DFT results

Compound; Space group; Method; Remark; net magnetic moment μ [μB/atom]
AlZn2Ni9; P4/mmm; r2SCAN meta-GGA; -; 0.32
RuNa2KCl6; R3; r2SCAN+rVV10; -; 0.00
V3NbO8; Cm; r2SCAN+U; -; 0.00
rock-salt tin arsenide; -; r2SCAN meta-GGA; -; 0.00
BeIr2Ti; Fm-3m; DFT (PBEsol); -; 0.00
Co2(TeO3)F2; Pnma; r2SCAN+U; -; 0.00
CeTl2P2S7; P2_1/c; AM05; it relaxed far from the starting structure; 0.08
KAg2IrF8; P2/m; r2SCAN meta-GGA; -; 0.17